Computed values

Compound & Space group & Method & Result \\
\hline
MgPbSSe & P4/mmm, no. 123 & revTPSS & unit-cell volume 97.35 Å³; number of formula units Z 1 \\
ordered Ga₀.₇₅Al₀.₂₅N & Pm, no. 6 & GFN1-xTB (tight binding) & conventional cell volume 102.4 Å³; number of atoms in the cell 8; volume per atom 12.80 Å³ \\
WMo₂S₅Te & P3m1, no. 156 & HSE06+D3(BJ) & cell volume 157.2 Å³; number of atoms in the cell 9 \\
V2W & I4/mmm & r2SCAN & volume of the unit cell 84.40 Å³; number of atoms in the cell 6 \\
Pb2ScSbO6 & P312 & HSE06 & unit cell volume 233.4 Å³; number of formula units Z 1; volume per atom 23.34 Å³ \\
Sr2GaSbO6 & I4/m & r2SCAN & volume of the unit cell 244.0 Å³; number of formula units Z 2 \\
cesium lithium cobalt iodide (Cs₂LiCoI₆) & P3̄m1, no. 164 & PBEsol & volume of the conventional unit cell (10 atoms) 366.4 Å³ \\
TiZr₃SeTe₇ & Pm, no. 6 & r²SCAN+D3(BJ) & conventional cell volume 350.3 Å³; number of formula units Z 1 \\